First-principles data

Q: What does r2SCAN+rVV10 give for C16H8Cl2Cu2N4O2 (P-1)?
A: The elastic constant (C44) is 16.5 GPa, the elastic constant (C55) is 10.7 GPa, the elastic constant (C66) is 7.9 GPa, the elastic constant (C14) is 2.3 GPa, the elastic constant (C15) is 1.2 GPa and the elastic constant (C16) is 0.1 GPa.

Q: What does r²SCAN give for monoclinic BaMo2TeO9?
A: The elastic constant (C46) is -4.2 GPa.

Q: What does r²SCAN give for MgMn2AlGe2 (P4mm)?
A: The elastic constant (C11) is 128 GPa, the elastic constant (C12) is 36.1 GPa, the elastic constant (C13) is 41.3 GPa, the elastic constant (C33) is 161 GPa, the elastic constant (C44) is 35.8 GPa and the elastic constant (C66) is 40.2 GPa.

Task: estimate the r²SCAN result for ZrCoAu (Cmcm).
Answer: elastic constant (C11) 197 GPa, elastic constant (C12) 102 GPa, elastic constant (C13) 131 GPa, elastic constant (C22) 228 GPa, elastic constant (C23) 131 GPa and elastic constant (C33) 211 GPa

Q: What does r2SCAN+rVV10 give for ThAs (Fm-3m)?
A: The elastic constant (C11) is 264 GPa, the elastic constant (C12) is 31.1 GPa and the elastic constant (C44) is 28.3 GPa.

Task: estimate the r2SCAN+U result for Sr2CrSnO6 (P4/mmm).
Answer: elastic constant (C11) 215 GPa, elastic constant (C12) 210 GPa, elastic constant (C13) 97.5 GPa, elastic constant (C33) 334 GPa, elastic constant (C44) 102 GPa and elastic constant (C66) 106 GPa

Q: What does r²SCAN give for BaSr3Ga (C2/m)?
A: The elastic constant (C44) is 16.1 GPa, the elastic constant (C55) is 7.9 GPa, the elastic constant (C66) is 11.7 GPa, the elastic constant (C15) is 0.3 GPa, the elastic constant (C25) is -1.9 GPa and the elastic constant (C35) is 3.0 GPa.

Q: What does r²SCAN give for MnPt2O6 (P-31m)?
A: The elastic constant (C11) is 436 GPa, the elastic constant (C12) is 167 GPa, the elastic constant (C13) is 169 GPa, the elastic constant (C33) is 235 GPa, the elastic constant (C44) is 164 GPa and the elastic constant (C15) is -49.2 GPa.

Task: estimate the r2SCAN+rVV10 result for AgIn5Te4Se4 (P-42m).
Answer: elastic constant (C11) 45.6 GPa, elastic constant (C12) 29.0 GPa, elastic constant (C13) 24.0 GPa, elastic constant (C33) 37.6 GPa, elastic constant (C44) 18.4 GPa and elastic constant (C66) 23.7 GPa

Task: estimate the r2SCAN+rVV10 result for Ga(NO2)(NO3)4 (C2).
Answer: elastic constant (C44) 7.1 GPa, elastic constant (C55) 9.5 GPa, elastic constant (C66) 7.8 GPa, elastic constant (C15) -1.7 GPa, elastic constant (C25) 2.7 GPa and elastic constant (C35) -1.3 GPa

Q: What does r²SCAN give for HfVGa (Imma)?
A: The elastic constant (C44) is 91.3 GPa, the elastic constant (C55) is 104 GPa and the elastic constant (C66) is 82.6 GPa.

Task: estimate the r²SCAN result for La4Pd2Ga5 (P2/m).
Answer: elastic constant (C44) 35.0 GPa, elastic constant (C55) 26.7 GPa, elastic constant (C66) 24.9 GPa, elastic constant (C15) 4.0 GPa, elastic constant (C25) -1.8 GPa and elastic constant (C35) 1.8 GPa

Q: What does r2SCAN+rVV10 give for Ti3VTe6 (R-3)?
A: The elastic constant (C11) is 93.5 GPa, the elastic constant (C12) is 18.7 GPa, the elastic constant (C13) is 28.0 GPa, the elastic constant (C33) is 79.0 GPa, the elastic constant (C44) is 42.7 GPa and the elastic constant (C14) is -1.6 GPa.

Q: What does r²SCAN give for Ni4GaSb12 (Im-3)?
A: The elastic constant (C11) is 144 GPa, the elastic constant (C12) is 47.4 GPa and the elastic constant (C44) is 26.1 GPa.

Q: What does r2SCAN+rVV10 and r2SCAN give for Cu2GaAlTe4 (I-4)?
A: The elastic constant (C16) is -0.1 GPa.

Q: What does r²SCAN give for YAuIn (P-62m)?
A: The elastic constant (C11) is 157 GPa, the elastic constant (C12) is 55.8 GPa, the elastic constant (C13) is 78.1 GPa, the elastic constant (C33) is 108 GPa and the elastic constant (C44) is 63.3 GPa.